DFT results

Within r2SCAN+rVV10, CdZn3Se4 [I-42m] is found to have a total magnetic moment of 0.00 μB/formula unit.
Within r²SCAN, TaNbC2 [C2/m] is found to have a total magnetic moment of 0.00 μB/formula unit.
KSmSe2 [R-3m] was studied in PBEsol+SOC (remark: other calculations of this phase find no net moment), where its total magnetic moment equals 4.97 μB/formula unit.
Ti2Zn2Al [I4/mmm] was studied in r²SCAN, where its total magnetic moment equals 0.00 μB/formula unit.